Calculations on In₂GeO (Fdd2, No. 43) with SevenNet-l3i5 (machine-learned potential) yield a unit cell volume of 754.3 Å³, a number of atoms in the cell of 32 and a volume per atom of 23.57 Å³.
Calculations on Mg₂CdZn₂O₅ (I4̄m2, No. 119) with HISS yield a unit cell volume (20 atoms) of 249.3 Å³.